Computed values

formula, space group, system, functional, remark, ΔHf (EF = E_VBM + Eg/2) [eV]
MgZnSe2, P3m1, "interstitial hydrogen, under the most favorable growth conditions for the defect", r²SCAN+rVV10 with HSE06 band edges, -, 1.77
RhSbAs, P2_1/c, "interstitial hydrogen, under the most favorable growth conditions for the defect", r²SCAN with HSE06 band edges, -, 1.46
ZnAs2, P2_1/c, "carbon substitutional on arsenic, 4e site, x = 0.07, y = 0.74, z = 0.89, in the growth limit that most favours the defect", r²SCAN with HSE06 band edges, -, 2.19
LaV2O6(IO3), Pbcm, "oxygen vacancy defect, 4d position, fractional coordinates 0.48, 1.0, 0.25, host decomposition products as atomic reservoirs", r²SCAN with HSE06 band edges, -, 1.75
Zn4Se3S, R3m, "holmium substitutional on zinc, 3a site (0, 0, 0.74), most favorable growth conditions for the defect", r²SCAN with HSE06 band edges, -, 0.82
LiCaYBr6, P-31c, "lithium antisite on the calcium site, under the most favorable growth conditions for the defect", r²SCAN+rVV10 with HSE06 band edges, further charges may be stable, 0.15
SbP5O14, Pnma, "chlorine substitutional on oxygen, 8d site (0.01, 0.63, 0.16), growth conditions most favorable to the defect", r²SCAN with HSE06 band edges, -, 1.34
RuAsTe, P2_1/c, "bromine substitutional on tellurium, under the most favorable growth conditions for the defect", r²SCAN with HSE06 band edges, further charges may be stable, 1.01
Rb5LiO2Te, P4/mmm, "interstitial hydrogen, under the most favorable growth conditions for the defect", r²SCAN+rVV10 with HSE06 band edges, -, 0.06
Ba2Sn3O8, C2/m, "tin antisite on the barium site, under the most favorable growth conditions for the defect", r²SCAN with HSE06 band edges, further charges may be stable, 0.21
Hf2(CN2)N2, P-3m1, "nitrogen self-interstitial, assuming phase equilibrium with the bulk decomposition products", r²SCAN with HSE06 band edges, further charges may be stable, 3.12
CaTi2O5, Pbam, "oxygen self-interstitial, under the most favorable growth conditions for the defect", r²SCAN with HSE06 band edges, further charges may be stable, 2.18